Ga₂La₂Rh₃ [Cmcm] / r2SCAN / electric field gradient V_zz at Ga: 3.70 ×10²¹ V/m² / EFG asymmetry (Ga): 0.87 / Ga quadrupolar coupling magnitude: 15.3 MHz / max. NQR freq. (Ga): 8.56 MHz